Sr-Pt-Sn compound Sr3Pt8Sn [R3m, #160] by DFT-r2SCAN -> electric field gradient V_zz at Sn -6.43 ×10²¹ V/m², quadrupole asymmetry parameter for tin 0.00